| crystal | space group | method | result |
|---|---|---|---|
| Cs5TlBr6 | C2/m, #12 | r2SCAN+rVV10 | electron density of states mass 2.4 m_e; effective density of conduction states at 300 K 9.1e+19 per cm³; distance to the next conduction band 0.20 eV; hole mass 7.3 m_e; hole density of states mass 9.8 m_e; effective density of valence states at 300 K 7.7e+20 per cm³ |
| EuAg2Te2 | P-3m1, #164 | r2SCAN+rVV10 shifted to the HSE06 gap | calculated onset above band gap 0.03 eV; onset of direct absorption at 10 per μm 2.05 eV; direct absorption at 589 nm 15 per μm; efficiency of an ideal solar cell 0.5 μm thick by direct absorption 30.4 % |